Calculated properties

With LDA+U, we obtain for Mg4TiSiO8 (space group F-43m) (remark: doubtful: it includes the strain energy of another functional's geometry) a ΔE_mix vs. Fd-3m Mg2SiO4 and Fd-3m Mg2TiO4 of 14.42 meV atom⁻¹.